PBEsol predicts that LaRe2B2 [I4/mmm] has a conventional cell volume of 167.2 Å³ and a number of atoms in the cell of 10.
r2SCAN predicts that hexagonal Ba5Sb3 [P63/mcm] has a conventional cell volume of 694.2 Å³ and a number of formula units Z of 2.
LAK predicts that monoclinic SnLi2GeS4 [Cm] has a unit cell volume of 360.2 Å³ and a number of formula units Z of 2.
PET-OMat-S (machine-learned potential) predicts that BaSrFeBiO6 [F-43m] (remark: not the ground state) has a cell volume (Z = 4) of 573.3 Å³.